Computed values

At the HSE level, MgZnS2 (P-4m2) shows a computed direct band gap of 3.81 eV.